crystal; symmetry; case; theory; remark; result
Cu9YCa2; P63/mmc; -; DFT (r2SCAN); -; "avg. Bader vol. (Ca) 13.3 Å^3; avg. Bader vol. (Y) 15.7 Å^3; avg. Bader vol. (Cu) 16.2 Å^3"
film of rhombohedral Pt3Te4 (0001) on orthorhombic BaCu2S2 (101); -; -; r²SCAN+rVV10; -; "shortest interatomic distance across the interface 2.68 Å; dipole potential step across the interface 0.284 eV"
Y3LuS4; C2/m; -; DFT (r2SCAN); -; "avg. Bader vol. (Lu) 14.3 Å^3; avg. Bader vol. (Y) 15.3 Å^3; avg. Bader vol. (S) 26.3 Å^3"
Ba2CaF6; Immm; (010) surface, 8.9 Å film; HISS; doubtful: it includes the strain energy of another functional's geometry; surface energy γ 1.35 J m⁻²
rhombohedral TiF3; R-3c; -; HSE06+D3; -; magnetic moment 0.25 μB per atom
Pt2Pd6V; Fmmm; -; DFT (r2SCAN); -; formation energy from the elements -0.22 eV per atom
C10H12I8N2Te; C2/c; -; r²SCAN+rVV10; -; formation energy from the elements -0.11 eV per atom
PrKO2; R-3m; temperature: 600 K; DFT (r2SCAN); -; "median group velocity of heat-carrying phonons along the direction of lowest thermal conductivity 2.1 km/s; τ_median of heat carriers along the axis of smallest κ 6.1 ps"